DFT-HSE06 gives triclinic Rb3K5Pd4S4Se4 (space group P1, #1) (remark: doubtful: it includes the strain energy of another functional's geometry) an enthalpy of mixing ΔH_mix from the Cm end members Rb2PdSSe and K2PdSSe of 3.583 meV atom⁻¹.